r2SCAN, from the optical spectrum run on CaYCu₂O₄ (#139) finished: free-carrier plasma energy = 3.89 eV
r²SCAN run on Ca₄Cu₂Ga₃ (#12) finished: ⟨q_Bader⟩(Ca) = 1.18 e, ⟨q_Bader⟩(Cu) = -0.93 e, ⟨q_Bader⟩(Ga) = -0.96 e
r²SCAN run on Pd₆AuSb (#123) finished: Drude plasma energy ħΩ_p = 4.51 eV, rms electron group velocity at EF = 4.08 ×10⁵ m/s, ρ·λ = 11.6 ×10⁻¹⁶ Ω m², lowest plasma frequency ωp = 4.49 eV, largest principal plasma frequency = 4.56 eV, resistivity–mean free path product along the best axis = 11.4 ×10⁻¹⁶ Ω m²
r2SCAN+DMFT at 600 K with a fixed double counting, paramagnetic run on Co3Se4 (Cmmm), double counting: fixed, bands: r2scan, kelvin: 600 finished: band gap of the paramagnetic state from DMFT = 0.0 eV, largest long-lived local moment along one axis in paramagnetic DMFT = 0.66 μB, largest instantaneous local magnetic moment along one axis from DMFT = 1.47 μB
r2SCAN with HSE06 band edges run on hafnon (hafnium silicate), Nb_Hf finished: no. of unpaired electrons for defect charge +1 = 0.00, no. of unpaired electrons for defect charge 0 = 1, no. of unpaired electrons for defect charge -1 = 2
r2SCAN+rVV10 run on Cs₂Ni₃Se₄ (#69) finished: elastic stiffness C11 = 72.8 GPa, elastic stiffness C12 = 28.6 GPa, elastic stiffness C13 = 13.5 GPa, elastic stiffness C22 = 74.8 GPa, elastic stiffness C23 = 16.0 GPa, elastic stiffness C33 = 26.7 GPa
r²SCAN run on Ca₂GaAlO₅ (#36) finished: electron band mass = 0.40 m_0
r2SCAN+rVV10 run on K₂PbCdCl₆ (#99) finished: electron DOS effective mass = 0.86 m_0, Nc at 300 K = 2e+19 cm⁻³, energy of the next conduction band above the lowest one = 1.91 eV, effective mass of holes = 0.54 m_0, valence band DOS mass = 0.57 m_0, Nv at 300 K = 1.1e+19 cm⁻³
r2SCAN shifted to the HSE06 gap run on AgPd(CO₃)₂ (#2) finished: static index of refraction (electronic only) = 2.42, optical dielectric constant = 5.87, real part of the complex refractive index at 589 nm = 3.63, birefringence Δn at long wavelengths = 0.417, birefringence (λ = 589 nm) = 0.776, optical absorption edge at 1 μm⁻¹ (direct transitions only) = 1.91 eV
r2SCAN with HSE06 band edges run on Ag₂BeGeSe₄ (#82), Be_Ge (remark: further charges may be stable) finished: no. of unpaired electrons for defect charge 0 = 0.00, no. of unpaired electrons for defect charge -1 = 1, no. of unpaired electrons for defect charge -2 = 0.00
r2SCAN+D3(BJ) run on Zr₂TiPtS₈ (#10), +3.6% [010] uniaxial strain finished: calculated bandgap = 0.4 eV
r2SCAN+rVV10 run on Y₂Te₂S (#72), temperature: 300 K finished: phonon frequency below which 50% of the heat is carried = 56 cm⁻¹, phonon frequency below which 90% of the heat is carried = 194 cm⁻¹